DFT results

DFT-r2SCAN gives rhombohedral Pr2IrPt3 (R-3m) a density of 15.11 g/cm³, an energy above competing phases of 20 meV/atom and a states at Fermi level of 0.79 per eV per atom. DFT-HSE06 predicts that monoclinic BeSnPBi (Cc) has a bulk modulus of 60 GPa. r²SCAN with HSE06 band edges predicts that Eu on Bi's site in Sr2Bi2O2Se3 (C2/m) has a transition level above valence band (0/-1) of 0.78 eV and a transition level below conduction band (0/-1) of 0.91 eV. DFT-HSE06 predicts that rhombohedral In4Al3Sb7 (R3m) (R3m-ordered, unlike-pair fraction 14%) has a volume of 32.5 Å³/atom. r²SCAN+rVV10 predicts that tetragonal Ba4Bi2S (I4/mmm) has a quadrupole coupling size (S) of 8.36 MHz and a highest NQR line (S) of 4.18 MHz. DFT-r2SCAN predicts that monoclinic ZrSi2O6 (C2/c) has an electronic permittivity of 2.99, an ionic permittivity of 4.41, a refractive index of 1.73, a birefringence of 0.057, a reflectance below the gap of 0.071 and an electronic polarisability of 11.0 Å³ per formula unit. TPSS predicts that tetragonal Ti3Ru2Cu (P4/mmm) (remark: doubtful: it includes the strain energy of another functional's geometry) has a formation energy of -0.51 eV/atom. r²SCAN+U predicts that monoclinic TiV2O6 (Cm) has a bulk modulus of 151 GPa. DFT-r2SCAN predicts that Ba2Ga5Ge3 (Ibam) has a reflectance (450 nm) of 60 %, a reflectance (550 nm) of 56 %, a reflectance (633 nm) of 52 % and a reflectance (650 nm) of 51 %. DFT-r2SCAN predicts that tetragonal CuMgZnAlTe4 (I-4) has a formation energy of -0.60 eV/atom. PET-OMat-S (machine-learned potential) gives Ni4CuAgAl6 (C2/m) a volume of 12.9 Å³/atom. r²SCAN with HSE06 band edges predicts that a Be-for-B substitution (Be_B) in rhombohedral CaGe(BO3)2 (R-3) (remark: further charges may be stable) has a zero phonon line (electron capture at charge 0) of 4.67 eV, a relaxation energy (electron capture at charge 0) of 1.34 eV, a mean phonon energy (electron capture at charge 0) of 79 meV, a lower bound on the Huang Rhys factor (electron capture at charge 0) of 16.8, a classical barrier to nonradiative capture (electron capture at charge 0) of 2.07 eV and an emission peak if radiative (electron capture at charge 0) of 3.33 eV. r²SCAN+U gives monoclinic Li2FeSiO4 (P21/c) (600 K) a median free path (heat carriers) of 28 nm, a median speed (heat carriers) of 3.4 km/s and a median lifetime (heat carriers) of 6.7 ps. DFT-r2SCAN predicts that monoclinic ZrNb3Mn8 (Cm) has an elastic constant (C44) of 83.1 GPa, an elastic constant (C55) of 91.2 GPa, an elastic constant (C66) of 91.5 GPa, an elastic constant (C15) of 7.2 GPa, an elastic constant (C25) of -2.7 GPa and an elastic constant (C35) of 2.6 GPa. r²SCAN+rVV10 gives orthorhombic Ba2GaAsTe5 (Pnma) an energy above hull of 0.0 meV/atom, a cohesive energy of 3.65 eV/atom, a density of 5.59 g/cm³ and a formation energy with spin-orbit coupling of -1.083 eV/atom. DFT-r2SCAN predicts that orthorhombic YBiGeO5 (Pbca) has a mean Bader charge (Y) of 2.30 e, a mean Bader charge (Bi) of 1.95 e, a mean Bader charge (Ge) of 2.45 e and a mean Bader charge (O) of -1.34 e.